Computed values

## cubic ordered Cd₀.₇₅Zn₀.₂₅Te in P-43m, (100)-oriented surface, terminated by a half-occupied layer of Cd over 2 Te, from the bulk band edges
r²SCAN+rVV10 results
surface EA: 3.97 eV

## BiRhI6 in C2, -0.75% uniaxial strain along [100]
SevenNet-l3i5+D3(BJ) (machine-learned potential) results
energy relative to the unstrained structure: 0.151 meV atom⁻¹
uniaxial stress (+ tensile, − compressive): -0.173 GPa

## monoclinic CuInZrS₃ (copper indium zirconium sulfide) in P2₁/m
r2SCAN meta-GGA results
shear modulus: 23.1 GPa
tensile modulus: 58.2 GPa
Poisson's ratio: 0.26
ρ_calc: 4.58 g/cm³
B: 38.3 GPa
universal elastic anisotropy index: 1.1

## tetragonal LaPrCr₂O₈ (lanthanum praseodymium chromium oxide) in I-4m2
r²SCAN+U results
electron effective mass for density of states calculations: 7.9 m_e
effective density of states in the conduction band at 300 K: 5.6e+20 per cm³
spacing of the two lowest conduction bands in the spin channel of the CBM: 0.79 eV
absolute energy difference between the majority- and minority-spin conduction band edges: 0.02 eV
effective mass of holes: 4.6 m_e
hole DOS mass mdh: 3.1 m_e

## rhombohedral Al₄As₄SZn in R3m
DFT (PBEsol) results
lowest zone-center optical phonon frequency (negative if imaginary): 49.49 cm^-1

## monoclinic CrCs₂F₁₀H₄ in P2₁/c
r²SCAN+U results
incompressibility: 17 GPa

## palmierite-type Ba₃V₂O₈ (0001)/palmierite-type Sr₃V₂O₈ (0001) stack
r²SCAN+rVV10 with HSE06 band edges results
valence band offset of Ba₃V₂O₈ with respect to Sr₃V₂O₈: -0.223 eV
conduction band offset of Ba₃V₂O₈ with respect to Sr₃V₂O₈: -0.114 eV

## monoclinic ordered Mg₀.₁₂₅Zn₀.₈₇₅O in Cm
r2SCAN meta-GGA results
remark: signs depend on the cell's orientation
piezoelectric modulus e11: 1.32 C/m²
piezoelectric modulus e12: -0.65 C/m²
piezoelectric modulus e13: -0.64 C/m²
piezoelectric modulus e15: 0.00 C/m²
piezoelectric modulus e24: -0.01 C/m²
piezoelectric modulus e26: -0.49 C/m²

## ZrTi2VC4 in C2/m
revTPSS results
remark: doubtful: it includes the strain energy of another functional's geometry
heat of formation: -0.83 eV/atom

## SrCaGa4 in F-43m
DFT (PBEsol) results
heat of formation: -0.46 eV/atom

## orthorhombic intermetallic VRe in Imma
PET-OMat-S (machine-learned potential) results
incompressibility: 268 GPa

## L12 AgAu₃
r2SCAN meta-GGA results
avg. Bader vol. (Ag): 15.2 Å³
avg. Bader vol. (Au): 18.2 Å³

## orthorhombic intermetallic FeNi₂Zn in Cmmm
r2SCAN meta-GGA results
bare Drude plasma energy: 6.06 eV
minimum Drude plasma frequency over polarization directions: 5.73 eV
position of the lowest plasmon resonance: 12.11 eV
solar absorptance of an opaque sample: 36 %
visible transmittance T_vis at a film thickness of 10 nm: 20 %
spectral width of the hyperbolic regime: 0.00 eV

## orthorhombic CoNiGe₂ (cobalt nickel germanide) in Pmc2₁
r2SCAN meta-GGA results
volume per atom: 13.1 Å^3/atom

## Cs2ReF7 in C2/c
r2SCAN meta-GGA results
energy above hull (E_hull): 10 meV atom⁻¹
cohesive energy per atom: 4.26 eV/atom
ρ_calc: 5.25 g/cm³
formation energy per atom including spin-orbit coupling: -2.750 eV/atom

## SrPt2InSn in P21/m
r2SCAN meta-GGA results
bare Drude plasma energy: 4.33 eV
minimum Drude plasma frequency over polarization directions: 2.79 eV
position of the lowest plasmon resonance: 11.72 eV
plasmonic FOM (−Re ε/Im ε) at 633 nm: 0.68
solar absorptance of an opaque sample: 34 %
visible transmittance T_vis at a film thickness of 10 nm: 32 %